{"formula": "hexagonal Cs3FeZn2F9", "sg": "P6_3/mmc", "xc": "r²SCAN", "remark": "another spin order may be lower", "magnetic moment per formula unit [μB]": 4.00}
{"formula": "Ni2SnS2", "sg": "Pbcn", "xc": "r²SCAN", "total magnetic moment per formula unit [μB]": 0.00}
{"formula": "monoclinic Mn2ZnN", "sg": "P2_1/m", "xc": "r²SCAN", "total magnetic moment [μB per formula unit]": 0.00}
{"formula": "orthorhombic KSnAsTe", "sg": "Pca2_1", "xc": "r²SCAN", "total magnetic moment [μB per formula unit]": 0.00}
{"formula": "Nb6Co4Al3", "sg": "C2/m", "xc": "r²SCAN", "net magnetic moment [μB/formula unit]": 0.00}
{"formula": "cubic Cs2LiLuF6", "sg": "Fm-3m", "xc": "r²SCAN0", "total spin moment [μB per formula unit]": 0.00}
{"formula": "monoclinic LaAsP", "sg": "P2_1/c", "xc": "r²SCAN+rVV10", "net magnetic moment [μB/formula unit]": 0.00}
{"formula": "orthorhombic K2AuAs", "sg": "Cmcm", "xc": "r²SCAN+rVV10", "total spin moment per formula unit [μB]": 0.00}
{"formula": "rhombohedral MnZrO3", "sg": "R3c", "xc": "r²SCAN+U", "magnetic moment per formula unit [μB]": 0.00}
{"formula": "tetragonal Cs2LiFeO4", "sg": "I-4m2", "xc": "r²SCAN", "total magnetic moment [μB/formula unit]": 0.00}
{"formula": "orthorhombic LiInF4", "sg": "Pbcn", "xc": "r²SCAN", "total spin moment per formula unit [μB]": 0.00}
{"formula": "CaRh2O6", "sg": "P-31m", "xc": "SCAN", "remark": "other calculations of this phase find no net moment", "net magnetic moment [μB per formula unit]": 4.00}
{"formula": "cubic Rb2TcBr6", "sg": "Fm-3m", "xc": "r²SCAN", "M_tot [μB per formula unit]": 0.00}
{"formula": "trigonal Sc2VN3", "sg": "P-3m1", "xc": "r²SCAN", "magnetic moment [μB per formula unit]": 0.00}
{"formula": "monoclinic K2Sr3Br8", "sg": "C2/m", "xc": "r²SCAN+rVV10", "total magnetic moment [μB/formula unit]": 0.00}
{"formula": "rhombohedral Au2HfS3", "sg": "R-3m", "xc": "r²SCAN+rVV10", "total spin moment [μB/formula unit]": 0.00}
{"formula": "Na3AmTa4O12", "sg": "Amm2", "xc": "r²SCAN", "total magnetic moment [μB per formula unit]": 6.74}
{"formula": "orthorhombic Ni3SnGe2", "sg": "Immm", "xc": "r²SCAN", "magnetic moment [μB/formula unit]": 0.00}
{"formula": "Gd3NiSn2", "sg": "Pnma", "xc": "PBE+U", "remark": "another spin order may be lower", "magnetic moment [μB/formula unit]": 22.28}
{"formula": "Sr2TiRuO6", "sg": "I4/m", "xc": "WC", "magnetic moment [μB/formula unit]": 0.01}
{"formula": "FeNiP", "sg": "P4/nmm", "xc": "r²SCAN+SOC", "remark": "other calculations of this phase find no net moment", "magnetic moment [μB per formula unit]": 1.18}
{"formula": "monoclinic MgMnOS", "sg": "Cm", "xc": "PBEsol+U", "magnetic moment per formula unit [μB]": 0.00}
{"formula": "Rb2U3O10", "sg": "I4/mmm", "xc": "r²SCAN", "magnetic moment [μB per formula unit]": 0.00}
{"formula": "trigonal Fe3Co4Ge2", "sg": "P-3m1", "xc": "r²SCAN", "total magnetic moment per formula unit [μB]": 13.77}
{"formula": "tetragonal FeNiBe4", "sg": "P4/mmm", "xc": "r²SCAN", "magnetic moment [μB/formula unit]": 2.47}
{"formula": "tetragonal Sr10RhRu4O20", "sg": "I4/m", "xc": "r²SCAN", "magnetic moment per formula unit [μB]": 9.06}
{"formula": "Fe2PtNi", "sg": "Cmmm", "xc": "r²SCAN", "remark": "another spin order may be lower", "total magnetic moment [μB/formula unit]": 7.04}
{"formula": "orthorhombic ThWGe2", "sg": "Pnma", "xc": "r²SCAN+rVV10", "magnetic moment per formula unit [μB]": 0.00}
{"formula": "hexagonal CsPd3Bi3", "sg": "P6_3/m", "xc": "r²SCAN+rVV10", "magnetic moment [μB per formula unit]": 0.00}
{"formula": "orthorhombic CoZnGe", "sg": "Fddd", "xc": "r²SCAN", "magnetic moment per formula unit [μB]": 0.00}
{"formula": "monoclinic Rb2PdNi3O6", "sg": "C2/m", "xc": "PBE+U", "remark": "another spin order may be lower", "total spin moment [μB/formula unit]": 2.00}
{"formula": "tetragonal Ba8Y4CuW3O24", "sg": "I4/mmm", "xc": "r²SCAN+U", "total spin moment per formula unit [μB]": 0.00}